Calculated properties

Within HSE03, tetragonal HfS4Si in I41/amd, tetragonal is found to have a conventional cell volume (24 atoms) of 495.9 Å³.
Pb2ZrTiO6 in Fm-3m was studied in MACE-MPA-0+D3(BJ) (machine-learned potential), where its conventional cell volume (40 atoms) equals 536.3 Å³ and its volume per atom equals 13.41 Å³.
cubic AsBr6HgRb2 in Fm-3m, cubic was studied in r²SCAN+rVV10, where its conventional cell volume equals 1329 Å³ and its number of formula units Z equals 4.
L12 LaPd3 in Pm-3m was studied in PET-MAD (a learned potential that was trained on r²SCAN), at its own relaxed structure and not DFT's, where its conventional cell volume (4 atoms) equals 73.96 Å³ and its volume per atom equals 18.49 Å³.
Within DFT-PBEsol, cubic InPd2Zn in Fm-3m, cubic is found to have a conventional cell volume of 248.1 Å³, a number of formula units Z of 4 and a volume per atom of 15.51 Å³.
Within r²SCAN+rVV10, monoclinic I5Li3Tl2 in C2/m, monoclinic is found to have a conventional cell volume of 665.4 Å³ and a number of atoms in the cell of 20.
hexagonal NaO in P-6m2, hexagonal was studied in hybrid DFT (HSE06), where its conventional cell volume equals 50.92 Å³ and its number of atoms in the cell equals 4.
Within DFT (r2SCAN), trigonal Mg2P2Sr in P-3m1, trigonal is found to have a conventional cell volume (Z = 1) of 116.2 Å³.
Within DFT-PBE, cubic Bi3Sr4 in I-43d, cubic is found to have a conventional cell volume (Z = 4) of 1066 Å³.
CaIn2Ga2 in P-3m1 was studied in OFR2, where its conventional cell volume equals 122.8 Å³, its number of atoms in the cell equals 5 and its volume per atom equals 24.56 Å³.
Ni3Pt3Al2 in Pmmm was studied in DFT (r2SCAN), where its conventional cell volume (8 atoms) equals 103.8 Å³.
Eu2O2S in P-3m1 was studied in DFT-PBEsol, where its conventional cell volume (Z = 1) equals 84.76 Å³.